DFT results

Task: estimate the r2SCAN, harmonic result for KTa3O8 (P21/c).
Answer: r2SCAN first phonon gap ω_top/ω_bottom (no gap = 1) 1.02, r2SCAN ZPE 67.8 meV/atom and vibrational contribution to the entropy at 298 K using the r²SCAN functional 244 J/(mol K)

Q: What does r2SCAN, harmonic give for Sr₃Ta₆Si₄O₂₆ (P-62m, hexagonal)?
A: The r2SCAN first phonon gap ω_top/ω_bottom (no gap = 1) is 1.09, the r2SCAN ZPE is 75.6 meV/atom and the vibrational contribution to the entropy at 298 K using the r²SCAN functional is 796 J/(mol K).

Task: estimate the r2SCAN+rVV10, harmonic result for Ta₄BS₅ (C2/m, monoclinic).
Answer: r2SCAN first phonon gap ω_top/ω_bottom (no gap = 1) 1.06, r2SCAN ZPE 49.7 meV/atom and vibrational contribution to the entropy at 298 K using the r²SCAN functional 260 J/(mol K)

Q: What does harmonic phonons (r2SCAN+rVV10, with PBEsol+U's Born charges) give for ZnMnGa₄S₈ (P-4, tetragonal)?
A: The r2SCAN first phonon gap ω_top/ω_bottom (no gap = 1) is 1.23, the r2SCAN ZPE is 42.4 meV/atom, the vibrational contribution to the entropy at 298 K using the r²SCAN functional is 393 J/(mol K) and the harmonic vibrational heat capacity at 298 K calculated with r2SCAN is 309 J/(mol K).

Q: What does r2SCAN, harmonic give for HfAsTe (Immm)?
A: The r2SCAN first phonon gap ω_top/ω_bottom (no gap = 1) is 1, the r2SCAN ZPE is 26.1 meV/atom and the vibrational contribution to the entropy at 298 K using the r²SCAN functional is 109.2 J/(mol K).

Q: What does r2SCAN, harmonic give for Nb₃Zn₃N (Fd-3m, cubic)?
A: The r2SCAN first phonon gap ω_top/ω_bottom (no gap = 1) is 1.99, the r2SCAN ZPE is 41.9 meV/atom and the vibrational contribution to the entropy at 298 K using the r²SCAN functional is 198.1 J/(mol K).

Task: estimate the r2SCAN+rVV10, harmonic result for MgBe4Se5 (I-4) (element: Mg).
Answer: r2SCAN first phonon gap ω_top/ω_bottom (no gap = 1) 1.46, r2SCAN ZPE 54.5 meV/atom, vibrational contribution to the entropy at 298 K using the r²SCAN functional 237 J/(mol K), average vibrational frequency of Mg (r2SCAN) 275 1/cm, average Mg force constant (r2SCAN+vdW) 121 N/m and square root of the one-axis MSD of magnesium atoms at 0 K calculated with the r²SCAN functional 0.0569 angstrom

Q: What does harmonic phonons (r2SCAN, with PBEsol+U's Born charges) give for Zn₁₅RhO₁₆ (Cm, monoclinic)?
A: The r2SCAN first phonon gap ω_top/ω_bottom (no gap = 1) is 1.38, the r2SCAN ZPE is 58.1 meV/atom, the vibrational contribution to the entropy at 298 K using the r²SCAN functional is 730 J/(mol K) and the harmonic vibrational heat capacity at 298 K calculated with r2SCAN is 640 J/(mol K).

Task: estimate the r2SCAN, harmonic result for wolframite-type InTaO₄.
Answer: r2SCAN first phonon gap ω_top/ω_bottom (no gap = 1) 1, r2SCAN ZPE 68.1 meV/atom and vibrational contribution to the entropy at 298 K using the r²SCAN functional 116.4 J/(mol K)

Q: What does r2SCAN, harmonic give for Ca₂Al₅F₁₉ (C2/m, monoclinic)?
A: The r2SCAN first phonon gap ω_top/ω_bottom (no gap = 1) is 1, the r2SCAN ZPE is 66.0 meV/atom and the vibrational contribution to the entropy at 298 K using the r²SCAN functional is 486 J/(mol K).

Q: What does r2SCAN, harmonic give for SrO₃ (Aea2, orthorhombic)?
A: The r2SCAN first phonon gap ω_top/ω_bottom (no gap = 1) is 1.08, the r2SCAN ZPE is 61.2 meV/atom and the vibrational contribution to the entropy at 298 K using the r²SCAN functional is 97.6 J/(mol K).

Q: What does r2SCAN, harmonic give for Mg16TiAl12 (I-43m) (element: Ti)?
A: The r2SCAN first phonon gap ω_top/ω_bottom (no gap = 1) is 1.06, the r2SCAN ZPE is 37.9 meV/atom, the vibrational contribution to the entropy at 298 K using the r²SCAN functional is 818 J/(mol K), the average vibrational frequency of Ti (r2SCAN) is 120 1/cm, the Ti-sublattice mean force constant at the r2SCAN level is 45 N/m and the square root of the one-axis MSD of titanium atoms at 0 K calculated with the r²SCAN functional is 0.0588 angstrom.

Q: What does r2SCAN, harmonic give for Hf₂Si (I4/mcm, tetragonal) (element: Hf)?
A: The r2SCAN first phonon gap ω_top/ω_bottom (no gap = 1) is 1.61, the r2SCAN ZPE is 35.7 meV/atom, the vibrational contribution to the entropy at 298 K using the r²SCAN functional is 93.9 J/(mol K), the average vibrational frequency of Hf (r2SCAN) is 127 1/cm, the Hf-sublattice mean force constant at the r2SCAN level is 184 N/m and the square root of the one-axis MSD of hafnium atoms at 0 K calculated with the r²SCAN functional is 0.0283 angstrom.

Q: What does r2SCAN, harmonic give for Heusler Pd₂HfAl?
A: The r2SCAN first phonon gap ω_top/ω_bottom (no gap = 1) is 1.54, the r2SCAN ZPE is 24.9 meV/atom and the vibrational contribution to the entropy at 298 K using the r²SCAN functional is 162.8 J/(mol K).

Q: What does r2SCAN, harmonic give for TiIr₂Zn (Fm-3m, cubic) (element: Zn)?
A: The r2SCAN first phonon gap ω_top/ω_bottom (no gap = 1) is 1.1, the r2SCAN ZPE is 33.7 meV/atom, the vibrational contribution to the entropy at 298 K using the r²SCAN functional is 125.2 J/(mol K), the average vibrational frequency of Zn (r2SCAN) is 194 1/cm, the Zn-sublattice mean force constant at the r2SCAN level is 154 N/m and the square root of the one-axis MSD of zinc atoms at 0 K calculated with the r²SCAN functional is 0.0382 angstrom.

Task: estimate the r2SCAN, harmonic result for Co3P (P4/nmm).
Answer: r2SCAN first phonon gap ω_top/ω_bottom (no gap = 1) 1.21, r2SCAN ZPE 49.2 meV/atom, vibrational contribution to the entropy at 298 K using the r²SCAN functional 90.4 J/(mol K) and r2SCAN harmonic volumetric specific heat at 298 K 3.23 MJ/(m³·K)

Task: estimate the r2SCAN, harmonic result for TiTaN (P3m1, trigonal).
Answer: r2SCAN first phonon gap ω_top/ω_bottom (no gap = 1) 1.43, r2SCAN ZPE 60.5 meV/atom and vibrational contribution to the entropy at 298 K using the r²SCAN functional 62.1 J/(mol K)

Task: estimate the harmonic phonons (r2SCAN, with PBEsol's Born charges) result for orthorhombic GdScO₃.
Answer: r2SCAN first phonon gap ω_top/ω_bottom (no gap = 1) 1.06, r2SCAN ZPE 60.5 meV/atom, vibrational contribution to the entropy at 298 K using the r²SCAN functional 103.5 J/(mol K) and harmonic vibrational heat capacity at 298 K calculated with r2SCAN 99.5 J/(mol K)

Q: What does r2SCAN+rVV10, harmonic give for CsLiLa₂S₄ (Cmcm, orthorhombic) (element: Li)?
A: The r2SCAN first phonon gap ω_top/ω_bottom (no gap = 1) is 1.08, the r2SCAN ZPE is 33.7 meV/atom, the vibrational contribution to the entropy at 298 K using the r²SCAN functional is 269.6 J/(mol K), the average vibrational frequency of Li (r2SCAN) is 356 1/cm, the Li-sublattice mean force constant at the r2SCAN level is 54 N/m and the square root of the one-axis MSD of lithium atoms at 0 K calculated with the r²SCAN functional is 0.0868 angstrom.

Q: What does r2SCAN, harmonic give for Mg₂HgZn₂Se₅ (I-4m2, tetragonal) (element: Hg)?
A: The r2SCAN first phonon gap ω_top/ω_bottom (no gap = 1) is 1.21, the r2SCAN ZPE is 29.2 meV/atom, the vibrational contribution to the entropy at 298 K using the r²SCAN functional is 376 J/(mol K), the average vibrational frequency of Hg (r2SCAN) is 59 1/cm, the Hg-sublattice mean force constant at the r2SCAN level is 71 N/m and the square root of the one-axis MSD of mercury atoms at 0 K calculated with the r²SCAN functional is 0.0482 angstrom.

Task: estimate the r2SCAN, harmonic result for Zr₄BN (Imma, orthorhombic).
Answer: r2SCAN first phonon gap ω_top/ω_bottom (no gap = 1) 1.76, r2SCAN ZPE 53.9 meV/atom and vibrational contribution to the entropy at 298 K using the r²SCAN functional 141.0 J/(mol K)

Q: What does r2SCAN, harmonic give for Fe₂VAl (R3m, rhombohedral)?
A: The r2SCAN first phonon gap ω_top/ω_bottom (no gap = 1) is 1, the r2SCAN ZPE is 53.7 meV/atom and the vibrational contribution to the entropy at 298 K using the r²SCAN functional is 78.8 J/(mol K).

Q: What does r2SCAN+rVV10, harmonic give for Mg₆Be₂₄Se₂₅S₅ (P-4m2, tetragonal) (element: Mg)?
A: The r2SCAN first phonon gap ω_top/ω_bottom (no gap = 1) is 1, the r2SCAN ZPE is 57.3 meV/atom, the vibrational contribution to the entropy at 298 K using the r²SCAN functional is 1362 J/(mol K), the average vibrational frequency of Mg (r2SCAN) is 277 1/cm and the average Mg force constant (r2SCAN+vdW) is 130 N/m.

Q: What does r2SCAN+rVV10, harmonic give for KYGeS3 (Pnma)?
A: The r2SCAN first phonon gap ω_top/ω_bottom (no gap = 1) is 1, the r2SCAN ZPE is 32.7 meV/atom and the vibrational contribution to the entropy at 298 K using the r²SCAN functional is 198.6 J/(mol K).

Q: What does r2SCAN, harmonic give for CaPd5 (P6/mmm)?
A: The r2SCAN first phonon gap ω_top/ω_bottom (no gap = 1) is 1, the r2SCAN ZPE is 25.4 meV/atom and the vibrational contribution to the entropy at 298 K using the r²SCAN functional is 232.8 J/(mol K).

Task: estimate the r2SCAN, harmonic result for NaSrYH₆ (P3, trigonal).
Answer: r2SCAN first phonon gap ω_top/ω_bottom (no gap = 1) 2.44, r2SCAN ZPE 119.8 meV/atom and vibrational contribution to the entropy at 298 K using the r²SCAN functional 124.2 J/(mol K)

Q: What does r2SCAN, harmonic give for LiCuO (I4/mmm, tetragonal)?
A: The r2SCAN first phonon gap ω_top/ω_bottom (no gap = 1) is 1.06, the r2SCAN ZPE is 64.0 meV/atom and the vibrational contribution to the entropy at 298 K using the r²SCAN functional is 61.8 J/(mol K).

Task: estimate the r2SCAN, harmonic result for B2 YCu.
Answer: r2SCAN first phonon gap ω_top/ω_bottom (no gap = 1) 1, r2SCAN ZPE 20.4 meV/atom and vibrational contribution to the entropy at 298 K using the r²SCAN functional 85.4 J/(mol K)

Task: estimate the r2SCAN, harmonic result for Nb₁₁VB₂₃H (P1, triclinic) (element: H).
Answer: r2SCAN first phonon gap ω_top/ω_bottom (no gap = 1) 1.62, r2SCAN ZPE 92.0 meV/atom, vibrational contribution to the entropy at 298 K using the r²SCAN functional 454 J/(mol K), average vibrational frequency of H (r2SCAN) 1095 1/cm, H-sublattice mean force constant at the r2SCAN level 76 N/m and square root of the one-axis MSD of hydrogen atoms at 0 K calculated with the r²SCAN functional 0.1298 angstrom

Task: estimate the r2SCAN+rVV10, harmonic result for CuHg₂GaSe₄ (I-4, tetragonal).
Answer: r2SCAN first phonon gap ω_top/ω_bottom (no gap = 1) 1.08, r2SCAN ZPE 24.0 meV/atom and vibrational contribution to the entropy at 298 K using the r²SCAN functional 344.8 J/(mol K)

Q: What does r2SCAN, harmonic give for Sc₃Mg₂Pd₃ (P6₃/mcm, hexagonal)?
A: The r2SCAN first phonon gap ω_top/ω_bottom (no gap = 1) is 1, the r2SCAN ZPE is 29.5 meV/atom and the vibrational contribution to the entropy at 298 K using the r²SCAN functional is 282.4 J/(mol K).

Q: What does r2SCAN+rVV10, harmonic give for Sc₄Sb₃S (Cmmm, orthorhombic)?
A: The r2SCAN first phonon gap ω_top/ω_bottom (no gap = 1) is 1, the r2SCAN ZPE is 30.6 meV/atom and the vibrational contribution to the entropy at 298 K using the r²SCAN functional is 268.8 J/(mol K).